First-principles data

At the rev-vdW-DF2 level, α-titanium tribromide shows a volume of the conventional unit cell (hexagonal axes) of 643.4 Å³ and a number of formula units Z of 6. At the PET-OMat-S (machine-learned potential) level, ordered In0.5Al0.5As0.5Sb0.5 [P21/m] shows a unit cell volume (8 atoms) of 199.1 Å³. According to LDA, Ti3Mo2Al [P4/mmm] has a unit cell volume (Z = 1) of 90.95 Å³ and a volume per atom of 15.16 Å³. At the PET-OMat-S (machine-learned potential) level, AgCuCdSiSe4 [I-4] shows a unit cell volume (Z = 2) of 394.6 Å³. At the revPBE+D3 level, BiTeCl [P63mc] shows a unit cell volume of 190.3 Å³ and a number of formula units Z of 2. According to PBEsol, ordered MgSn0.5Si0.5N2 [Pc] has a unit cell volume of 195.7 Å³ and a number of atoms in the cell of 16. According to HSEsol, MgCdS2 [I-42d] has a conventional cell volume of 374.7 Å³ and a number of formula units Z of 4. According to PET-OMat-S (machine-learned potential), ordered HfTe0.5Se0.5 [Pc] has a conventional cell volume (8 atoms) of 173.4 Å³. At the PBE level, Ba2CaPbH2 [Cmcm] shows a unit cell volume of 720.0 Å³ and a number of atoms in the cell of 24. At the PBEsol level, ordered K0.5Rb0.5CdCoCl6 [C2] shows a volume of the conventional unit cell of 977.9 Å³ and a number of atoms in the cell of 36. At the PBEsol level, Ce2FeGe4 [Amm2] shows a unit cell volume (14 atoms) of 272.2 Å³ and a volume per atom of 19.45 Å³. At the r²SCAN+D4 level, Li2RbPS4 [I-42m] shows a unit-cell volume of 355.1 Å³ and a number of formula units Z of 2. According to r2SCAN, YGa2N3 [Cmcm] has a volume of the conventional unit cell of 276.5 Å³ and a number of atoms in the cell of 24. According to HSE06, Y2AlGaO4S2 [I4mm] has a volume of the unit cell of 299.0 Å³ and a number of formula units Z of 2. At the r2SCAN level, HgTiTeO6 [Pna21] shows a cell volume (Z = 4) of 438.1 Å³ and a volume per atom of 12.17 Å³. At the MACE-MPA-0 (machine-learned potential) level, ordered Cd0.25Zn0.75O [Amm2] shows a cell volume (16 atoms) of 226.5 Å³.